crystal; symmetry; method; remark; H2O dissociation barrier starting from the gas-phase molecule, with energies and relaxed structures from a machine-learned interatomic potential [eV]
Ni12Ge4BTe7(0001) surface; R3m; PET-MAD, on structures that it relaxed and DFT didn't; on the first side of (0001), with the saddle 0.51 eV below the gas; 0.00